Calculated properties

Task: estimate the HSE06+SOC result for PtSnTe in Pca21.
Answer: undoped Seebeck coefficient with scattering by density of states (300 K) -15 μV/K, undoped Seebeck coefficient with scattering by density of states (600 K) -73 μV/K and undoped Seebeck coefficient with scattering by density of states (900 K) -84 μV/K